Calculated properties

crystal & symmetry & method & electrical resistivity of a square nanowire 8 nm wide at 300 K (r2SCAN) [μΩ-cm] \\
\hline
LiCu intermetallic & #166 & r2SCAN & 16.0 \\